Crystal, Space group, System, Method, Remark, Result
Mo6CoPt, "P4/mmm, no. 123", "neutral cobalt vacancy (VCo), simulation box of 32 atoms", DFT-r2SCAN, -, density of states N(E) averaged over approximately EF ± 0.4 eV 0.838 states/eV per atom; DOS spin polarization near EF -9.21 %; total magnetization of the cell 4.955 μB; maximum site-projected spin moment 1.627 μB
Au3Ag, Cmmm, "neutral Ag interstitial, 32-atom cell", DFT-r2SCAN, -, density of states N(E) averaged over approximately EF ± 0.4 eV 0.247 states/eV per atom
Nb24Te7Br, Cmmm, far pair, MS-PBEl, -, density of states N(E) averaged over approximately EF ± 0.4 eV 0.550 states/eV per atom
Pd5HgP, "P4/mmm, no. 123", "gold dopant on a mercury site (AuHg), site fraction 1/4", DFT-PBEsol, -, density of states N(E) averaged over approximately EF ± 0.4 eV 0.463 states/eV per atom
InSnSe3, "P-1, no. 2", "neutral tin interstitial (Sn_i), simulation box of 30 atoms", N12, "doubtful: the average over energy may be far from the value at the Fermi level itself, and can even change the other way", density of states N(E) averaged over approximately EF ± 0.4 eV 0.204 states/eV per atom
TaPtCuZn, "F-43m, no. 216", "iron dopant on a platinum site (FePt), site fraction 1/8", r2SCAN+rVV10, -, density of states N(E) averaged over approximately EF ± 0.4 eV 0.461 states/eV per atom
Ta4Nb2C3, P31m, "neutral Ta-on-Nb antisite, 27-atom cell", r2SCAN+SOC, -, density of states N(E) averaged over approximately EF ± 0.4 eV 0.244 states/eV per atom
TaTi2Co9, P-3m1, -, DFT-PBEsol, -, density of states N(E) averaged over approximately EF ± 0.4 eV 1.313 states/eV per atom; G_VRH 131.4 GPa; Hill-averaged Young's modulus 335.9 GPa; highest Gamma-point phonon wavenumber of the calculated cell 300.5 cm^-1; Poisson's ratio (Hill) 0.278; polycrystalline P-wave velocity 6.541 km s⁻¹
HfZrSe3Te, "P-3m1, no. 164", "neutral hafnium vacancy (VHf), simulation box of 36 atoms", r2SCAN+D3(BJ), -, density of states N(E) averaged over approximately EF ± 0.4 eV 0.338 states/eV per atom
ScZn4Ga2, P2/m, -, DFT-PBEsol, -, density of states N(E) averaged over approximately EF ± 0.4 eV 0.312 states/eV per atom
Y2IrNiB2N2, "P-4m2, no. 115", -, DFT-r2SCAN, -, density of states N(E) averaged over approximately EF ± 0.4 eV 0.280 states/eV per atom
Pt3ZrTeSe7, P3m1, at 0.5 GPa, rev-vdW-DF2, -, density of states N(E) averaged over approximately EF ± 0.4 eV 0.317 states/eV per atom
Mo3ReS4Se4, "P3m1, no. 156", -, HSE06+D3(BJ), -, density of states N(E) averaged over approximately EF ± 0.4 eV 0.203 states/eV per atom
Cr3Te4, "R-3, no. 148", cell parameters taken from Mo3Te4, DFT-r2SCAN, -, density of states N(E) averaged over approximately EF ± 0.4 eV 0.559 states/eV per atom; G_VRH 9.91 GPa; Hill-averaged Young's modulus 23.04 GPa; elastic stiffness coefficient c11 26.95 GPa; elastic stiffness coefficient c12 4.83 GPa; elastic stiffness coefficient c13 4.93 GPa
Ti2MoZr6N3, "C2/m, no. 12", uniaxial strain ∥ [010]: -3%, DFT-r2SCAN, -, "density of states N(E) averaged over approximately EF ± 0.4 eV 0.667 states/eV per atom; E_strain 6.674 meV per atom; σ (uniaxial, tension positive) -4.173 GPa"
Sc2Zr2CoNiZn2, "I4mm, no. 107", -, DFT-r2SCAN, -, "density of states N(E) averaged over approximately EF ± 0.4 eV 0.739 states/eV per atom; highest Gamma-point phonon wavenumber of the calculated cell 254.6 cm^-1; energy of mixing ΔE_mix (reference states: ScZrCoZn and ScZrNiZn, both in space group P4mm) 38.52 meV per atom"
VRh3Ga2, "P4/mmm, no. 123", "indium dopant on a gallium site (In_Ga), site fraction 1/8", DFT (LDA), -, density of states N(E) averaged over approximately EF ± 0.4 eV 0.623 states/eV per atom
HfZrBi, "I4mm, no. 107", "neutral bismuth vacancy (VBi), simulation box of 27 atoms", r2SCAN+SOC, -, density of states N(E) averaged over approximately EF ± 0.4 eV 0.808 states/eV per atom
LiCoIrSi, "F-43m, no. 216", 1/1 SL, DFT-PBEsol, -, density of states N(E) averaged over approximately EF ± 0.4 eV 0.577 states/eV per atom; G_VRH 119.1 GPa; Hill-averaged Young's modulus 302.4 GPa; highest Gamma-point phonon wavenumber of the calculated cell 541.8 cm^-1; Poisson's ratio (Hill) 0.270; polycrystalline P-wave velocity 5.906 km s⁻¹
ZrTa3C4, "R-3m, no. 166", "neutral interstitial oxygen (O_i), simulation box of 32 atoms", mBEEF, -, density of states N(E) averaged over approximately EF ± 0.4 eV 0.275 states/eV per atom
HfTiCu2Ge4, "P4mm, no. 99", "neutral hafnium vacancy (VHf), simulation box of 32 atoms", DFT-r2SCAN, -, density of states N(E) averaged over approximately EF ± 0.4 eV 0.402 states/eV per atom
Hf3Ti2Se7Te3, "P3m1, no. 156", cell parameters taken from Hf3Zr2Se7Te3, SCAN+rVV10, -, density of states N(E) averaged over approximately EF ± 0.4 eV 0.323 states/eV per atom
MgLaCoAl2, P4/mmm, "Ni substituting for Co, 1 in 8", BEEF-vdW, -, density of states N(E) averaged over approximately EF ± 0.4 eV 0.465 states/eV per atom
Ta2NbO6, "P4_2/mnm, no. 136", -, DFT (LDA), -, density of states N(E) averaged over approximately EF ± 0.4 eV 0.305 states/eV per atom